First-principles data

formula  space group  theory  remark  result
CdZnIn4Sn2As8  P-42m  rev-vdW-DF2  -  total magnetic moment 0.00 μB/formula unit
CrNi5  Cmmm  DFT-LDA  -  magnetic moment per formula unit 1.37 μB
TiVN3  Cc  r2SCAN meta-GGA  -  magnetic moment 0.00 μB/formula unit
Li4Mn3Ti5O16  Pm  r2SCAN+U  the magnetic order is undecided  total spin moment 5.00 μB/formula unit
TlGeS  R-3m  vdW-DF3-opt2  -  magnetic moment per formula unit 0.00 μB
Cr3Fe2NiC  Fd-3m  DFT (PBE)  another spin order may be lower  total spin moment 2.95 μB/formula unit
LaAlGeI2  R3m  r2SCAN+D4  -  magnetic moment 0.00 μB/formula unit
Na2Si2O3Se2  P321  r2SCAN meta-GGA  -  total magnetization 0.00 μB per formula unit
Ca2Ge7O16  P-4b2  r2SCAN meta-GGA  -  magnetic moment per formula unit 0.00 μB
double perovskite Sr2CaWO6  P2_1/c  r2SCAN meta-GGA  -  total magnetic moment 0.00 μB per formula unit
Ti2ZnSb3  P4_2/nmc  r2SCAN meta-GGA  -  total magnetic moment per formula unit 1.03 μ_B
alpha-vanadium pentoxide  -  r2SCAN+rVV10  -  magnetic moment 0.00 μB per formula unit
IrNi3  Imm2  r2SCAN meta-GGA  -  total magnetic moment 2.57 μB/formula unit
YCo2B2C  I4/mmm  r2SCAN meta-GGA  -  magnetic moment 0.00 μB per formula unit
TlLaOSe  R-3m  r2SCAN+rVV10  -  magnetic moment 0.00 μB/formula unit
La3Pd2  R-3  r2SCAN meta-GGA  -  magnetic moment per formula unit 0.00 μB